Formula & Space group & System & Method & Result \\
\hline
SrAlF6 & Fm-3m & - & r2SCAN & density of states within about 0.2 eV of the Fermi level 1.672 states/eV per atom \\
VPd6Cu5 & Cmmm & - & r2SCAN & bulk modulus 171 GPa \\
ScCoTe & F$\bar{4}$3m, No. 216 & at 600 K & r2SCAN & cubic forces at classical thermal displacements percent of harmonic 20; four phonon percent of heat carrying phonons scattering 9; tunnelling percent of conductivity 1 \\
InLaO & P4/nmm, No. 129 & - & HSE06 & calculated band gap 0.00 eV \\